In2PSb (space group #156)
functional: DFT (PBEsol)
lowest ω_opt(Γ) (< 0 if imaginary): 26.52 cm⁻¹

CaCrMnP2 (space group I-4m2)
functional: PET-OMat-S (machine-learned potential)
lowest ω_opt(Γ) (< 0 if imaginary): 173.4 cm⁻¹